Simulation summary

Crystal  Space group  Method  Result
Be8MgP6  P2/m, no. 10  r²SCAN  average volume per atom 13.6 A^3/atom
hexagonal MnBi (10-10) deposited on half-Heusler ZrCoBi (110)  -  r2SCAN+rVV10  shortest interatomic distance across the interface 2.66 Å; interface dipole Δ 0.53 eV
iron thioaluminate (FeAl2S4)  I-4, no. 82  HSE  calculated lowest direct bandgap 3.28 eV
Cu2S3O12  R-3, no. 148  r²SCAN  saturation magnetic polarisation J_s 0.23 T
Ca2MgBiN  P4/mmm  r²SCAN  formation energy from the elements -1.02 eV/atom
RhSc2Y  Pnma, no. 62  r²SCAN  slope of ln(magnetic moment) vs. ln(volume) 0.65; bulk modulus −V(∂P/∂V) 69.5 GPa
barium platinate (BaPtO3)  P63/mmc, no. 194  r²SCAN  formation energy from the elements -1.61 eV/atom
Fm-3m Al(111) on P3121 GaAsO4(01-12)  -  r2SCAN+rVV10  shortest interatomic distance across the interface 1.81 Å